Calculations on electron carriers in C6H8AgN3O2 (No. 4) with r2SCAN+SOC yield a (S²σ/τ)_max at T = 300 K of 6.7 ×10¹⁰ W/(m K² s), a (S²σ/τ)_max at T = 600 K of 11 ×10¹⁰ W/(m K² s) and a (S²σ/τ)_max at T = 900 K of 12 ×10¹⁰ W/(m K² s).

With PET-OMat-S (machine-learned potential), we obtain for Sr2Ni4Mg3Zn3 (P6/mmm) a Debye temperature from elastic constants of 311.9 K.

Calculations on C4H5EuN2O7S (No. 14) with r2SCAN+rVV10 yield a magnetization of 0.33 T and a spin polarization at EF of 72 %.

With r²SCAN, we obtain for Eu3B2O6 (No. 15) a number of electrons in occupied 5d states per Eu atom of 0.8, a DOS-weighted average of E − E_VBM over occupied Eu 5d states of -6.59 eV, a number of electrons in occupied 4f states per Eu atom of 6.9, a DOS-weighted average of E − E_VBM over occupied Eu 4f states of -0.28 eV, a number of electrons in occupied 2p states per B atom of 1.0 and a DOS-weighted average of E − E_VBM over occupied B 2p states of -8.26 eV.

Calculations on a nitrogen-for-oxygen substitution (N_O) in PtCs3O4 (No. 139) (sublattice concentration 1/16) with LDA (remark: doubtful: it includes the strain energy of another functional's geometry) yield a substitution energy of 3.23 eV.

Calculations on Al2BPAs2 (P3m1) (-1% biaxial strain in the (0001) plane) with HSE06 yield a calculated energy band gap of 1.19 eV.

With r2SCAN+SOC, we obtain for electron carriers in PbZnCa (No. 186) (remark: The undoped crystal's own electrons and holes change the coefficient by 10 μV/K or more up to 10²¹ per cm³ at 300 K, up to 10²¹ at 600 K and up to 10²¹ at 900 K, and the second set's often at heavier doping and lower temperature too. Those values hang on the overlap, and on giving electrons and holes the same relaxation time. r2SCAN can close a real gap. HSE06 gives these bands no gap) a (S²σ/τ)_max at T = 300 K of 9.7 ×10¹⁰ W/(m K² s), a (S²σ/τ)_max at T = 600 K of 31 ×10¹⁰ W/(m K² s) and a (S²σ/τ)_max at T = 900 K of 57 ×10¹⁰ W/(m K² s).

Calculations on InMgF5 (No. 15) with r²SCAN yield a G of 41.8 GPa, a Young modulus of 109 GPa, a negative ratio of transverse to axial strain of 0.31, a crystal density of 4.25 g/cc, a bulk modulus of 94.0 GPa and an AU of 2.4.

With r²SCAN, we obtain for InGaO2 (I4mm) a calculated energy band gap of 1.37 eV.

Calculations on electron carriers in MoWO6 (No. 160) with HSE06+SOC yield a 300 K Seebeck coefficient when doped to 1e+18 carriers per cubic centimeter of -607 μV/K, a 300 K Seebeck coefficient when doped to 1e+19 carriers per cubic centimeter of -409 μV/K, a 300 K Seebeck coefficient when doped to 1e+20 carriers per cubic centimeter of -211 μV/K and a 300 K Seebeck coefficient when doped to 1e+21 carriers per cubic centimeter of -71 μV/K.

With r²SCAN, we obtain for LaY3Mg4 (P4/mmm) a G of 20.7 GPa, a Young modulus of 52.9 GPa, a negative ratio of transverse to axial strain of 0.28, a crystal density of 3.65 g/cc, a bulk modulus of 40.0 GPa and an AU of 3.6.

With r2SCAN+rVV10 shifted to the HSE06 gap, we obtain for C8H8Cu2N8 (No. 14) a n∞ of 1.76, a high-frequency dielectric constant of 3.10, an optical constant n at 589 nm of 1.80, a Δn (long-wavelength limit) of 0.085, a birefringence (λ = 589 nm) of 0.089 and a Vd of 27.